Simulation summary

r²SCAN gives Ba4MgAgSi2 (space group I4/mcm) a total spin moment of 0.00 μB per formula unit.